Computed values

DFT (PBEsol) run on Cs2CeBr6 (space group P-3m1, no. 164) finished: unit cell volume (Z = 1) = 328.8 Å³
r2SCAN meta-GGA run on Ti2Mo2C3 (space group C2/m) finished: unit cell volume = 158.5 Å³, number of atoms in the cell = 14
WC run on SiPt (space group I-4m2, no. 119) finished: cell volume (4 atoms) = 62.05 Å³
r2SCAN+rVV10 run on RbZn4SiSb2 (space group P4/mmm, no. 123) finished: cell volume = 190.0 Å³, number of atoms in the cell = 8
r2SCAN meta-GGA run on Ca2Ag3Al5 (space group Ibam) finished: volume of the unit cell (Z = 4) = 822.4 Å³, volume per atom = 20.56 Å³
r2SCAN meta-GGA run on Ba3MgTe4 (space group P21/m, no. 11) finished: unit cell volume (Z = 6) = 1902 Å³
DFT (PBEsol) run on FeCoNi2 (space group Pmm2, no. 25) finished: cell volume = 84.50 Å³, number of formula units Z = 2
r2SCAN+rVV10 run on Bi2SnSe4 (space group C2/m, no. 12) finished: cell volume = 414.5 Å³, number of atoms in the cell = 14
DFT (PBEsol) run on VW2Cr3 (space group P4/mmm, no. 123) finished: conventional cell volume = 77.85 Å³, number of atoms in the cell = 6
r2SCAN meta-GGA run on In7P2As5 (space group R3m, no. 160) finished: unit cell volume (hexagonal axes) = 1163 Å³, number of formula units Z = 3
r2SCAN meta-GGA run on AuCu2 (space group C2/m, no. 12) finished: conventional cell volume (Z = 4) = 162.5 Å³, volume per atom = 13.54 Å³
r2SCAN meta-GGA run on europium fluorochloride (space group Pnma, no. 62) finished: unit cell volume = 229.6 Å³, number of atoms in the cell = 12